| Formula | Space group | Case | Functional | Remark | Result |
|---|---|---|---|---|---|
| tetragonal AgLaOS(001) with a tetragonal AcOCl(001) overlayer | - | - | r2SCAN+rVV10 | - | work of separation per unit area 0.550 J m⁻²; d_min (film–substrate) 2.84 angstrom; interface dipole -0.279 eV |
| La6GeSe4 | Cmcm | - | r2SCAN+rVV10 | - | electronic DOS at the Fermi energy 0.57 per eV per atom |
| intermetallic Ir6Zn5Ga | Immm | - | r2SCAN | - | ε_2^inter(0.5 eV) 37; ε_2^inter(0.75 eV) 18; ε_2^inter(1 eV) 9.0; ε_2^inter(1.25 eV) 4.6; ε_2^inter(1.5 eV) 3.6; ε_2^inter(2 eV) 6.1 |
| cubic diamond (C) | - | under +1.12% shear between [001] and [110] | AIREBO (force field) | - | lowest zone-center optical phonon frequency (negative if imaginary) 1623 cm-1 |
| P4/mmm Ba2Nb5O9(001) on F-43m CdSe(110) | - | - | r2SCAN+rVV10 | - | d_min (film–substrate) 3.19 angstrom; interface dipole -2.09 eV |
| hafnium niobium oxide (Hf3NbO) | Pm-3m | (100)-oriented surface, top layer HfNb, then Hf2O | r2SCAN | - | WF 4.3 eV |
| cadmium gold oxide (CdAuO2) | P-1 | - | r2SCAN | - | EFG V_zz (Cd) -10.1 ×10²¹ V/m²; η of the EFG at Cd 0.80 |
| C86Si14 glass (2.275 g/cm3) | - | - | r2SCAN+rVV10 | a learned potential made the glass | elastic modulus 202.622 GPa; mean coordination number 3.236; average bond length d_avg 1.591 angstrom; ΔE_f 0.536 eV per atom; mean normal stress (positive in compression) -0.024 GPa |
| MoVSi | P4/nmm | - | HSE06 | doubtful: it includes the strain energy of another functional's geometry | heat of formation -0.5 eV per atom |
| Fd-3m NdPt2(110) on P42/mnm RuO2(100) | - | - | r2SCAN+rVV10 | - | work of separation per unit area 3.09 J m⁻²; d_min (film–substrate) 2.09 angstrom; contact potential difference Φ(NdPt2) − Φ(RuO2) -2.81 eV |
| MoNa2O2F4 | P2_1/c | - | r2SCAN | - | C44 7.5 GPa; C55 7.2 GPa; C66 29.1 GPa; C15 0.9 GPa; C25 0.1 GPa; C35 5.5 GPa |
| CuZnO5As | Pnnm | - | r2SCAN + SOC | - | energy separation of the spin-split valence bands 0.00 meV; valence-band spin-splitting constant 0.00 eV Å; conduction-electron spin splitting 0.00 meV; linear spin-splitting coefficient of the conduction band 0.00 eV Å |
| chalcopyrite CuInTe2(110) on a chalcopyrite ZnSnSb2(110) substrate | - | - | r2SCAN+rVV10 with dielectric-dependent hybrid r2SCAN band edges | not checked against measurements | E_v(CuInTe2) - E_v(ZnSnSb2) -0.31 eV; E_c(CuInTe2) - E_c(ZnSnSb2) 0.15 eV |
| cobalt chromium selenide (CoCrSe4) | P2/m | - | r2SCAN+rVV10 | - | electronic DOS at the Fermi energy 0.56 per eV per atom |
| intermetallic RuPd7 | Fm-3m | - | r2SCAN | - | nearest-neighbour Pd–Pd distance 2.76 angstrom; d_NN(Ru–Pd) 2.76 angstrom |
| InAgSeS | I2_12_12_1 | - | HSE06 with spin-orbit coupling where it matters, averaged at 300 K, over all directions | - | average hole effective mass (HSE06) 0.70 m_0 |